Calculated properties

Q: What does r2SCAN give for CsCl-type VRu (spin-unpolarized)?
A: The bulk modulus K is 272 GPa.

Q: What does PBEsol give for V8W [I4/mmm]?
A: The bulk modulus K is 209 GPa.

Q: What does PET-MAD-S 1.6 (machine-learned potential) give for Hf6C [P-31m]?
A: The bulk modulus K is 101 GPa.

Q: What does PET-OMat-S+D3(BJ) (machine-learned potential) give for InAl5P6 [C222]?
A: The bulk modulus K is 83 GPa.

Task: estimate the r2SCAN result for Zr3Zn2 [P4/mmm].
Answer: bulk modulus K 108 GPa

Q: What does r2SCAN give for SrYRh4 [F-43m]?
A: The bulk modulus K is 142 GPa.

Q: What does r2SCAN give for α-silver vanadium trioxide?
A: The bulk modulus K is 42 GPa.

Q: What does PBEsol give for Sc7Ir2Te2 [Imm2]?
A: The bulk modulus K is 88 GPa.

Task: estimate the r2SCAN result for CaSn(AsO4)2 [C2/m].
Answer: bulk modulus K 65 GPa

Q: What does HSE06 give for AgCu2 [P6_3/mmc]?
A: The bulk modulus K is 108 GPa.

Task: estimate the r2SCAN result for CuScOTe [P4/nmm].
Answer: bulk modulus K 89 GPa

Task: estimate the PBEsol result for NiPd2Te2 [Ibam].
Answer: bulk modulus K 115 GPa

Task: estimate the r2SCAN result for Ru3Sn [Pmmn].
Answer: bulk modulus K 241 GPa

Q: What does r2SCAN give for melilite-type Ca2MgGe2O7?
A: The bulk modulus K is 85 GPa.

Q: What does r2SCAN give for LiY3Si2O8F2 [C2/c]?
A: The bulk modulus K is 117 GPa.

Task: estimate the PBEsol result for Zr3V2CrAs3 [I4/mmm].
Answer: bulk modulus K 165 GPa

Task: estimate the r2SCAN result for BaRh12B6 [R-3m].
Answer: bulk modulus K 215 GPa

Q: What does r2SCAN give for Al7ZrTi8N16 [P-1]?
A: The bulk modulus K is 275 GPa.

Task: estimate the r2SCAN result for W2Rh5Ir [Amm2].
Answer: bulk modulus K 324 GPa

Task: estimate the r2SCAN+rVV10 result for AlSi2Te6 [C2/c].
Answer: bulk modulus K 17 GPa

Q: What does r2SCAN+rVV10 give for ordered Hg0.5Zn0.5Te [Pmn2_1]?
A: The bulk modulus K is 47 GPa.

Q: What does SevenNet-l3i5+D3(BJ) (machine-learned potential) give for Zn2PbGeP4 [I-4]?
A: The bulk modulus K is 67 GPa.

Q: What does r2SCAN+rVV10 give for C6H4AgNO2 [P21/c]?
A: The bulk modulus K is 30 GPa.

Task: estimate the HSE06 result for ScCu2Al3 [P6/mmm].
Answer: bulk modulus K 105 GPa